First-principles data

crystal & space group & case & functional & result \\
\hline
V2CTe2 & P-3m1 & - & r²SCAN+rVV10 & ⟨V$_{Bader}$⟩(V) 9.1 Å3; ⟨V$_{Bader}$⟩(C) 12.2 Å3; ⟨V$_{Bader}$⟩(Te) 28.3 Å3 \\
RbPb & I41/acd & - & r2SCAN meta-GGA & ⟨V$_{Bader}$⟩(Rb) 34.7 Å3; ⟨V$_{Bader}$⟩(Pb) 53.6 Å3 \\
Co$_3$RuAl$_2$ & Cm, no. 8 & - & DFT (PBEsol) & E$_{form}$ -0.19 eV per atom \\
Mn$_2$Fe$_7$ & P-3m1, no. 164 & (01-13) face & r2SCAN meta-GGA & WF 3.86 eV \\